First-principles data

Mg2CdSe3 (C2/m, No. 12) by r2SCAN+rVV10 -> unit-cell volume (24 atoms) 507.6 Å³
CoNi2Al3 (P-3m1, No. 164) by DFT (LDA) -> unit cell volume (6 atoms) 67.71 Å³
Mg3CdO4 (Pmmm) by PET-OMat-S+D3(BJ) (machine-learned potential) -> unit cell volume 83.95 Å³, number of formula units Z 1
Rb2LiGdCl6 (Fm-3m) by r2SCAN+rVV10 -> cell volume V 1094 Å³, number of formula units Z 4
LiMnPt2Sn2 (P-4m2, No. 115) by SevenNet-l3i5 (machine-learned potential) -> volume of the unit cell (6 atoms) 120.2 Å³, volume per atom 20.03 Å³
Hf3SiO8 (Cmmm, No. 65) by DFT-PBEsol -> conventional cell volume 237.9 Å³, number of atoms in the cell 24, volume per atom 9.914 Å³
K6PbO5 (I4mm, No. 107) by DFT (r2SCAN) -> unit cell volume (Z = 2) 447.4 Å³
B2S3Cl2 (P21, No. 4) by r2SCAN+D4 -> unit cell volume (14 atoms) 351.1 Å³, volume per atom 25.08 Å³
Mg2Mn2VO5 (Immm, No. 71) by r2SCAN+U -> volume of the unit cell 202.6 Å³, number of atoms in the cell 20
SiGeC3 (Cm) by DFT (r2SCAN) -> unit-cell volume 207.6 Å³, number of atoms in the cell 20
Pt8Ge3Si5 (Pm, No. 6) by PET-OMAD-S (machine-learned potential) -> unit cell volume 245.7 Å³, number of atoms in the cell 16
SrMgPt4Sn2 (R-3m) by SevenNet-l3i5 (machine-learned potential) -> unit cell volume (hexagonal axes, 24 atoms) 500.3 Å³